Computed values

crystal  symmetry  case  functional  volume [Å3/atom]
Li5AsO5  C2/m  -  r²SCAN  8.6
LaY5In3  P6_3/mcm  -  r²SCAN  29.0
LiCo3C  Pm-3m  -  r²SCAN  10.6
Ba3Sr5Mg  Imm2  +0.75% biaxial strain in the (010) plane  r²SCAN  54.2
KMo2(P2O7)2  P-1  -  r2SCAN+U  13.5
LuInB2O6  R-3  -  PET-OMAD-S (machine-learned potential)  11.0
InGa4Sb5  I-4m2  -  r2SCAN+SOC  30.1
C12H4Cl3O5S5  P-1  -  r2SCAN+rVV10  13.7